Computed values

CoNi5Zn6 (space group Cmmm) | DFT (r2SCAN) | field gradient Vzz (Co): 2.82 ×10²¹ V/m² | field gradient's asymmetry (Co): 0.10 | quadrupole coupling size (Co): 28.7 MHz | highest NQR line (Co): 6.14 MHz
Ca3Zn4P2 (space group P-62m) | DFT (r2SCAN) | field gradient Vzz (Ca): 0.99 ×10²¹ V/m² | field gradient's asymmetry (Ca): 0.10 | quadrupole coupling size (Ca): 0.978 MHz | highest NQR line (Ca): 0.209 MHz | field gradient Vzz (P): -5.62 ×10²¹ V/m² | field gradient's asymmetry (P): 0.00
GePd₂Sn (space group Pmc2₁) | DFT (r2SCAN) | field gradient Vzz (Sn): -8.61 ×10²¹ V/m² | field gradient's asymmetry (Sn): 0.34 | field gradient Vzz (Ge): 8.39 ×10²¹ V/m² | field gradient's asymmetry (Ge): 0.82 | quadrupole coupling size (Ge): 39.8 MHz | highest NQR line (Ge): 6.25 MHz
AcBrClH (space group R3m) | r2SCAN+rVV10 | field gradient Vzz (Ac): 25.8 ×10²¹ V/m² | field gradient's asymmetry (Ac): 0.00 | field gradient Vzz (H): -0.37 ×10²¹ V/m² | field gradient's asymmetry (H): 0.00 | quadrupole coupling size (H): 0.025 MHz | highest NQR line (H): 0.019 MHz
InZn₄ (space group Cmcm) | DFT (r2SCAN) | field gradient Vzz (In): 3.73 ×10²¹ V/m² | field gradient's asymmetry (In): 0.65 | quadrupole coupling size (In): 69.6 MHz | highest NQR line (In): 11.2 MHz
AuBaGeTe₃ (space group P2₁/m) | r2SCAN+rVV10 | field gradient Vzz (Ba): -3.73 ×10²¹ V/m² | field gradient's asymmetry (Ba): 0.55 | quadrupole coupling size (Ba): 21.3 MHz | highest NQR line (Ba): 11.2 MHz | field gradient Vzz (Ge): -4.13 ×10²¹ V/m² | field gradient's asymmetry (Ge): 0.20
GaTe₂Tl (space group I4/mcm) | r2SCAN+rVV10 | field gradient Vzz (Te): -27.8 ×10²¹ V/m² | field gradient's asymmetry (Te): 0.70
Cs2TeSe8 (space group P-1) | r2SCAN+rVV10 | field gradient Vzz (Cs): -3.03 ×10²¹ V/m² | field gradient's asymmetry (Cs): 0.26 | quadrupole coupling size (Cs): 0.252 MHz | highest NQR line (Cs): 0.054 MHz | field gradient Vzz (Te): -102 ×10²¹ V/m² | field gradient's asymmetry (Te): 0.08
Al₂BaTe₄ (space group Cccm) | r2SCAN+rVV10 | field gradient Vzz (Ba): 4.25 ×10²¹ V/m² | field gradient's asymmetry (Ba): 0.30 | quadrupole coupling size (Ba): 24.2 MHz | highest NQR line (Ba): 12.3 MHz | field gradient Vzz (Al): -0.32 ×10²¹ V/m² | field gradient's asymmetry (Al): 0.32
BaNi₅Si₃ (space group Cmcm) | DFT (r2SCAN) | field gradient Vzz (Ba): 10.8 ×10²¹ V/m² | field gradient's asymmetry (Ba): 0.18 | quadrupole coupling size (Ba): 61.6 MHz | highest NQR line (Ba): 31.0 MHz
AlNi₉Ti₂ (space group P4/mmm) | DFT (r2SCAN) | field gradient Vzz (Ti): 0.23 ×10²¹ V/m² | field gradient's asymmetry (Ti): 0.00 | quadrupole coupling size (Ti): 1.37 MHz | highest NQR line (Ti): 0.293 MHz | field gradient Vzz (Al): -0.04 ×10²¹ V/m² | field gradient's asymmetry (Al): 0.00
Ac₂K₃Te₆Y (space group C2/m) | r2SCAN+rVV10 | field gradient Vzz (Y): -0.189 ×10²¹ V/m² | field gradient's asymmetry (Y): 0.21 | field gradient Vzz (Ac): 5.33 ×10²¹ V/m² | field gradient's asymmetry (Ac): 0.01
C₁₀H₁₄MnN₄O₈ (space group P-1) | r2SCAN+rVV10 | field gradient Vzz (Mn): -4.39 ×10²¹ V/m² | field gradient's asymmetry (Mn): 0.34 | quadrupole coupling size (Mn): 35.0 MHz | highest NQR line (Mn): 10.3 MHz
CrV (space group Imma) | DFT (r2SCAN) | field gradient Vzz (V): 0.37 ×10²¹ V/m² | field gradient's asymmetry (V): 0.97 | quadrupole coupling size (V): 0.468 MHz | highest NQR line (V): 0.090 MHz | field gradient Vzz (Cr): 0.42 ×10²¹ V/m² | field gradient's asymmetry (Cr): 0.60
SrMgPd2Ga2 (space group P-3m1) | DFT (r2SCAN) | field gradient Vzz (Sr): -3.15 ×10²¹ V/m² | field gradient's asymmetry (Sr): 0.00 | quadrupole coupling size (Sr): 23.2 MHz | highest NQR line (Sr): 3.87 MHz | field gradient Vzz (Mg): 1.32 ×10²¹ V/m² | field gradient's asymmetry (Mg): 0.00
Ba6TeS5 (space group C2/m) | r2SCAN+rVV10 | field gradient Vzz (Te): -0.39 ×10²¹ V/m² | field gradient's asymmetry (Te): 0.34
CaGa₂N₂Sr (space group P4mm) | DFT (r2SCAN) | field gradient Vzz (Sr): 6.48 ×10²¹ V/m² | field gradient's asymmetry (Sr): 0.00 | quadrupole coupling size (Sr): 47.8 MHz | highest NQR line (Sr): 7.97 MHz | field gradient Vzz (Ca): 2.43 ×10²¹ V/m² | field gradient's asymmetry (Ca): 0.00
La2AuSb4 (space group P-4m2) | r2SCAN+rVV10 | field gradient Vzz (La): -1.21 ×10²¹ V/m² | field gradient's asymmetry (La): 0.97 | quadrupole coupling size (La): 6.03 MHz | highest NQR line (La): 1.16 MHz
AlCuPd₂ (space group P4/mmm) | DFT (r2SCAN) | field gradient Vzz (Pd): -1.39 ×10²¹ V/m² | field gradient's asymmetry (Pd): 0.00 | quadrupole coupling size (Pd): 22.2 MHz | highest NQR line (Pd): 6.67 MHz | field gradient Vzz (Cu): 1.13 ×10²¹ V/m² | field gradient's asymmetry (Cu): 0.00
CInNiRh₂ (space group P4/mmm) | DFT (r2SCAN) | field gradient Vzz (In): -5.55 ×10²¹ V/m² | field gradient's asymmetry (In): 0.00 | quadrupole coupling size (In): 104 MHz | highest NQR line (In): 17.3 MHz | field gradient Vzz (C): 0.17 ×10²¹ V/m² | field gradient's asymmetry (C): 0.00
Mg8RhAu2 (space group C2/m) | DFT (r2SCAN) | field gradient Vzz (Rh): -2.35 ×10²¹ V/m² | field gradient's asymmetry (Rh): 0.16
C₁₀H₈N₂O₂S (space group P-1) | r2SCAN+rVV10 | field gradient Vzz (S): -19.8 ×10²¹ V/m² | field gradient's asymmetry (S): 0.26 | quadrupole coupling size (S): 33.1 MHz | highest NQR line (S): 16.8 MHz
CaGe3S4 (space group Cmcm) | DFT (r2SCAN) | field gradient Vzz (Ca): -0.60 ×10²¹ V/m² | field gradient's asymmetry (Ca): 0.27 | quadrupole coupling size (Ca): 0.596 MHz | highest NQR line (Ca): 0.127 MHz
AuScY (space group Pnma) | DFT (r2SCAN) | field gradient Vzz (Y): -2.31 ×10²¹ V/m² | field gradient's asymmetry (Y): 0.85 | field gradient Vzz (Sc): 1.75 ×10²¹ V/m² | field gradient's asymmetry (Sc): 0.44 | quadrupole coupling size (Sc): 9.33 MHz | highest NQR line (Sc): 1.96 MHz
NaBaB5O9 (space group P21/c) | DFT (r2SCAN) | field gradient Vzz (Na): 0.91 ×10²¹ V/m² | field gradient's asymmetry (Na): 0.29 | quadrupole coupling size (Na): 2.28 MHz | highest NQR line (Na): 1.16 MHz | field gradient Vzz (Ba): 11.9 ×10²¹ V/m² | field gradient's asymmetry (Ba): 0.84
Y3RhIr2InSn2 (space group Amm2) | DFT (r2SCAN) | field gradient Vzz (Rh): 7.12 ×10²¹ V/m² | field gradient's asymmetry (Rh): 0.19 | field gradient Vzz (In): 2.18 ×10²¹ V/m² | field gradient's asymmetry (In): 0.89 | quadrupole coupling size (In): 40.7 MHz | highest NQR line (In): 6.33 MHz
CsS₂SeSiTl (space group C2/m) | r2SCAN+rVV10 | field gradient Vzz (Si): 2.51 ×10²¹ V/m² | field gradient's asymmetry (Si): 0.97 | field gradient Vzz (Se): 23.8 ×10²¹ V/m² | field gradient's asymmetry (Se): 0.12
Al₃MnSi₂Y₃ (space group P-62m) | DFT (r2SCAN) | field gradient Vzz (Y): -2.74 ×10²¹ V/m² | field gradient's asymmetry (Y): 0.69 | field gradient Vzz (Mn): -2.64 ×10²¹ V/m² | field gradient's asymmetry (Mn): 0.00 | quadrupole coupling size (Mn): 21.1 MHz | highest NQR line (Mn): 6.32 MHz
Sr7PoBr12 (space group R-3) | r2SCAN+rVV10 | field gradient Vzz (Po): 1.08 ×10²¹ V/m² | field gradient's asymmetry (Po): 0.00
HLi₇N₂ (space group R-3m) | DFT (r2SCAN) | field gradient Vzz (N): 1.08 ×10²¹ V/m² | field gradient's asymmetry (N): 0.00 | quadrupole coupling size (N): 0.534 MHz | highest NQR line (N): 0.400 MHz | field gradient Vzz (H): -0.074 ×10²¹ V/m² | field gradient's asymmetry (H): 0.00
Bi₂La₇N₂Si (space group I4/mmm) | r2SCAN+rVV10 | field gradient Vzz (Si): -0.27 ×10²¹ V/m² | field gradient's asymmetry (Si): 0.00 | field gradient Vzz (Bi): -10.4 ×10²¹ V/m² | field gradient's asymmetry (Bi): 0.00 | quadrupole coupling size (Bi): 106 MHz | highest NQR line (Bi): 17.7 MHz
C₁₄H₁₉NO₄ (space group P-1) | r2SCAN+rVV10 | field gradient Vzz (N): 6.66 ×10²¹ V/m² | field gradient's asymmetry (N): 0.82 | quadrupole coupling size (N): 3.29 MHz | highest NQR line (N): 3.14 MHz